First-principles data

With r2SCAN+rVV10 shifted to the HSE06 gap, we obtain for Sr$_2$RaSb$_2$ (space group P$\bar{3}$m1, No. 164) a calculated absorption onset relative to the band gap of 0.20 eV, an optical absorption edge at 10 μm⁻¹ (direct transitions only) of 2.43 eV, a direct absorption coefficient at 589 nm of 3.1 per μm and an ideal solar cell efficiency for a 0.5 μm thick absorber with direct absorption only of 18.9 %. Calculations on BiLaO$_4$ (space group I4$_1$/a, No. 88) with r2SCAN shifted to the HSE06 gap yield a calculated absorption onset relative to the band gap of 0.05 eV, an optical absorption edge at 10 μm⁻¹ (direct transitions only) of 3.22 eV, a direct absorption coefficient at 589 nm of 0.00 per μm and an ideal solar cell efficiency for a 0.5 μm thick absorber with direct absorption only of 7.3 %.